DFT results

crystal, symmetry, case, functional, a-axis lattice thermal conductivity of a single 100 nm grain [W m-1 K-1], κ_L along b in a single 100 nm grain [W m-1 K-1], intragrain lattice thermal conductivity along c for a grain size of 100 nm [W m-1 K-1]
Ca2GeS4, Pnma, absolute temperature 600 K, r²SCAN+rVV10, 1.1, 1.6, 2.0
Y2O3, R-3c, absolute temperature 300 K, r²SCAN, 7.3, 7.3, 6.5
V2ScYO8, I-4m2, absolute temperature 300 K, r²SCAN, 2.4, 2.4, 3.0
MgCaSi, Pnma, absolute temperature 300 K, r²SCAN, 4.2, 4.3, 4.1
Ti2Pt2AlSb, I-42d, at 300 K, r²SCAN, 6.7, 6.7, 5.9
CdCuAgSiSe4, I-4, absolute temperature 300 K, r²SCAN, 0.84, 0.84, 0.60
La2CoTiO6, P21/c, at 600 K, r²SCAN+U, 1.9, 1.7, 1.9
melilite-type FeBa2Ge2O7, -, absolute temperature 300 K, r²SCAN+U, 1.2, 1.2, 0.94